Calculated properties

[SCAN] LaYO3 [P3m1]: volume of the conventional unit cell = 74.55 Å³, number of formula units Z = 1
[r²SCAN] spinel CdSc2S4: unit cell volume = 1250 Å³, number of formula units Z = 8